tetragonal CsCoMnO4 in I-4
functional: DFT-PBE
calculated band gap: 0.00 eV

ScInS2Cl2 in Pmmn
functional: DFT-r2SCAN
remark: or more
electron mass in the heaviest direction: 50 mₑ
hole mass in the heaviest direction: 50 mₑ

tetragonal ZrH2, at 5 GPa
functional: DFT (LDA)
density of states within about 0.2 eV of the Fermi level: 0.174 states/eV per atom
mean Fermi velocity: 4.855 10⁵ m/s

cubic Laves phase ThMg2
functional: DFT-PBE
net magnetic moment: 0.00 μB/atom

NaMnGe2O6 in C2/c
functional: r2SCAN+rVV10
volume: 11.4 Å³/atom

cubic RuCu2Al in Fm-3m, on the lattice of ZrCu2Al
functional: r2SCAN+SOC
density of states within about 0.2 eV of the Fermi level: 0.688 states/eV per atom
mean Fermi velocity: 3.328 10⁵ m/s

LuSc(BO3)2 in R-3
functional: DD-r2SCANH with spin-orbit coupling
excess of the least direct gap over the band gap by DD-r2SCANH: 0.00 eV

rhombohedral Mn3(AsO4)2 in R-3m
functional: r2SCAN+U
density: 4.80 g/cm³

LiAlSi in F-43m
functional: DFT-PBE
formation energy: -0.08 eV/atom

tetragonal AuGaGeSe4 in I-4
functional: DFT-HSE06
calculated least direct gap: 1.60 eV

TaNbGe in P3m1
functional: DFT-r2SCAN
remark: without LO-TO splitting
highest zone-center phonon frequency: 279 cm-1

monoclinic Th2SiO6 in C2/c
functional: DFT-HSE06
calculated band gap: 6.08 eV

orthorhombic Sr2BiVO6 in Cmc2_1
functional: DFT-r2SCAN
mean electron effective mass: 13.25 m_e

Au2InSn2 in P63mc
functional: DFT-r2SCAN
density: 10.38 g/cm³
energy above competing phases: 7 meV/atom
cohesive energy: 3.32 eV/atom
states at Fermi level: 0.37 per eV per atom

orthorhombic CsMgAuS2 in Cmme
functional: DFT-r2SCAN
electronic permittivity by r2SCAN: 4.35

rhombohedral RbSmTe2 in R-3m
functional: r2SCAN+rVV10
volume: 38.2 Å³/atom